r²SCAN+U run on GdTixGa1−xO3 (x = 0.25) [Pnma], random mixed crystal finished: mixing enthalpy = 3.8 meV/atom, symmetric Margules parameter W = 0.101 eV per shared site, net spin magnetic moment per atom = 1.35 μB per atom, density ρ = 7.86 g/cm³, relative volume deviation from Vegard's law = 0.1 %
r2SCAN run on CoxFe1−xB (x = 0.25) [Pnma], random mixed crystal finished: mixing enthalpy = 26.8 meV/atom, symmetric Margules parameter W = 0.286 eV per shared site, density ρ = 7.01 g/cm³, relative volume deviation from Vegard's law = 0.1 %
r²SCAN+rVV10 run on Zr(Se1−xOx)2 (x = 0.0305) [P-3m1], random mixed crystal (remark: The cell didn't keep the structure that is given, since its atoms moved up to 0.9 Å from their sites, so its values are those of a distorted form) finished: mixing enthalpy = 6.3 meV/atom, symmetric Margules parameter W = 0.320 eV per shared site, density ρ = 5.34 g/cm³, relative volume deviation from Vegard's law = 1.0 %
r2SCAN run on Pd0.746Pt0.254 [Fm-3m], random alloy finished: mixing enthalpy = -19.6 meV/atom, symmetric Margules parameter W = -0.103 eV per shared site, net spin magnetic moment per atom = 0.41 μB per atom, density ρ = 14.24 g/cm³, relative volume deviation from Vegard's law = -0.1 %
r2SCAN run on ZnTixGe1−xO3 (x = 0.5) [R-3], random mixed crystal finished: mixing enthalpy = 14.9 meV/atom, symmetric Margules parameter W = 0.298 eV per shared site, density ρ = 5.72 g/cm³, relative volume deviation from Vegard's law = 0.0 %
r²SCAN+rVV10 run on Mo(S1−xTex)2 (x = 0.6335) [P63/mmc], random mixed crystal finished: mixing enthalpy = 26.8 meV/atom, symmetric Margules parameter W = 0.173 eV per shared site, density ρ = 6.66 g/cm³, relative volume deviation from Vegard's law = 3.1 %
r2SCAN run on Nb1.286Hf3.714Te4 [I4/m], random mixed crystal finished: mixing enthalpy = -20.4 meV/atom, symmetric Margules parameter W = -0.192 eV per shared site, density ρ = 10.11 g/cm³, relative volume deviation from Vegard's law = -0.3 %